titanium manganese palladium antimonide Ti₂MnPdSb₂ (R3m) by r2SCAN meta-GGA → states at the Fermi level 0.36 per eV per atom
intermetallic ZrIr₆Al₅ (010) surface (Cmmm), film thickness 6.3 Å by DFT-LDA (remark: doubtful: it includes the strain energy of another functional's geometry) → surface energy 2.8 J/m2
V3Sn (Cmcm), (110) surface, ending in Sn over V by r2SCAN meta-GGA → moment within spheres of topmost atoms (V) 0.04 μB
NiPdCuAl (I-4m2) by r2SCAN meta-GGA → electrons per atom (filled shells, Ni 3d) 9.0, band centre from the Fermi level (filled shells, Ni 3d) -1.63 eV, electrons per atom (filled shells, Pd 4d) 9.4, band centre from the Fermi level (filled shells, Pd 4d) -3.90 eV, electrons per atom (filled shells, Cu 3d) 9.7, band centre from the Fermi level (filled shells, Cu 3d) -2.92 eV
intermetallic Pt₃AgAu₂ (P3̄m1) by r2SCAN meta-GGA → colour CIELAB (L*) 83, colour CIELAB (a*) 0.00, colour CIELAB (b*) 4, colour CIELAB (C*) 4
I-42d AgInSe2(110) on P-3m1 La2O2Se(0001) by r2SCAN+rVV10 with HSE06 band edges → valence offset (film less substrate) 0.214 eV, conduction offset (film less substrate) -2.16 eV
lanthanum palladium germanide LaPd₃Ge₂ (C2/m) by r2SCAN meta-GGA → volume 19 Å³/atom
intermetallic Co₂In₂Ga (Immm) by r2SCAN meta-GGA → wavelength (dip in reflectance) 410 nm, reflectance (dip in reflectance) 44 %